Al2Pd4TiSc [P4/mmm]; r2SCAN; unit-cell volume 123.7 Å³; number of formula units Z 1; volume per atom 15.46 Å³
Sc4Rh2NiGa [R-3m]; r2SCAN; unit cell volume (hexagonal axes) 406.3 Å³; number of formula units Z 3
BeNaSb [P63/mmc]; r2SCAN; unit cell volume (6 atoms) 138.7 Å³
BaSb2O6 [P-31m]; r2SCAN; cell volume V 142.5 Å³; number of atoms in the cell 9
zinc-blende MnN; r2SCAN; unit cell volume 75.38 Å³; number of atoms in the cell 8; volume per atom 9.422 Å³
La3AlBr3 [I4132]; r2SCAN+rVV10; unit cell volume (Z = 8) 1865 Å³
Al3As2Sb [Immm]; r2SCAN; conventional cell volume 239.7 Å³; number of formula units Z 2
InZr4B2Se [P-6m2]; PBEsol; cell volume (Z = 1) 145.0 Å³
VCsN2 [I41/amd]; OFR2; unit cell volume 286.3 Å³; number of formula units Z 4; volume per atom 17.89 Å³
C40 VGe2 [P6422]; MACE-MPA-0 (machine-learned potential); unit-cell volume 131.8 Å³; number of atoms in the cell 9
Hg2Cd3SeTe4 [R3m]; Stillinger-Weber (force field); unit cell volume (hexagonal axes, 30 atoms) 976.3 Å³; volume per atom 32.54 Å³
Cd2AsCl [P3m1]; PBE+D3(BJ); unit-cell volume (4 atoms) 116.6 Å³
C28H40B2N8Ni [P-1]; r2SCAN+rVV10; cell volume V 645.4 Å³; number of formula units Z 1
Zr6Y2SrN9 [R-3m]; r2SCAN; unit cell volume (hexagonal axes, 54 atoms) 705.2 Å³
GaAu6Mg5 [Immm]; r2SCAN; volume of the unit cell (24 atoms) 414.2 Å³
LuTaN2 [P63/mmc]; PBEsol; volume of the conventional unit cell 91.15 Å³; number of formula units Z 2
Ce2O2Se [P-3m1]; PBEsol; unit cell volume 92.89 Å³; number of formula units Z 1
ZnCuLuAs2 [P3m1]; PBEsol; volume of the conventional unit cell (5 atoms) 92.24 Å³
HgI2Cl [P1]; HSE06+D3; conventional cell volume (8 atoms) 323.5 Å³
WPuB3 [P21/m]; r2SCAN; unit cell volume 114.5 Å³; number of formula units Z 2; volume per atom 11.45 Å³
Hg4SSeTe2 [I-42m]; r2SCAN+D3(BJ)-ATM; unit-cell volume (16 atoms) 497.3 Å³; volume per atom 31.08 Å³
Si10GeC [Cm]; N12; unit cell volume (Z = 2) 424.7 Å³; volume per atom 17.70 Å³
K2SeF2Cl4 [I4/mmm]; HSE06; volume of the conventional unit cell 451.5 Å³; number of atoms in the cell 18
CSi7 [R3m]; PBEsol; unit cell volume (hexagonal axes) 420.2 Å³; number of atoms in the cell 24